{"formula": "B2GeNbTa4", "sg": "#140", "xc": "DFT-r2SCAN", "volume-normalised absorption cross-section of a small spherical particle in water over 400–700 nm [μm²/μm³]": 13, "volume-normalised absorption cross-section of a small spherical particle in water over 700–1350 nm [μm²/μm³]": 4.3}
{"formula": "Ca2Ga3Si", "sg": "#8", "xc": "DFT-r2SCAN", "volume-normalised absorption cross-section of a small spherical particle in water over 400–700 nm [μm²/μm³]": 11, "volume-normalised absorption cross-section of a small spherical particle in water over 700–1350 nm [μm²/μm³]": 5.6}
{"formula": "GeNb5Ru6", "sg": "#71", "xc": "DFT-r2SCAN", "volume-normalised absorption cross-section of a small spherical particle in water over 400–700 nm [μm²/μm³]": 7.2, "volume-normalised absorption cross-section of a small spherical particle in water over 700–1350 nm [μm²/μm³]": 2.9}
{"formula": "NiRhSn2Sr", "sg": "#129", "xc": "DFT-r2SCAN", "volume-normalised absorption cross-section of a small spherical particle in water over 400–700 nm [μm²/μm³]": 26, "volume-normalised absorption cross-section of a small spherical particle in water over 700–1350 nm [μm²/μm³]": 5.3}